Simulation summary

When a (1 0 0) slab of magnesium bismuthate (Bi₂MgO₆) (space group P4₂/mnm, No. 136) (terminated by 3 O, with Bi₂Mg beneath, from the bulk band edges) is calculated with DFT (r2SCAN), the conduction band minimum below the vacuum level is 7.97 eV.

When a (1 0 0) slab of AlInPAs (space group Pmm2, No. 25) (10.2 Å thick) is calculated with DFT-PBEsol, the conduction band minimum below the vacuum level is 4.40 eV.

We ran DFT-PBEsol on the (010) surface of CsAuS (space group Cmcm) (8.4 Å film) and found that its conduction band minimum below the vacuum level is 1.95 eV.

We ran PBEsol+D3 on a (11-20) slab of Ca₂SrN₂ (space group P-3m1, No. 164) (9.8 Å thick) and found that its conduction band minimum below the vacuum level is 1.17 eV.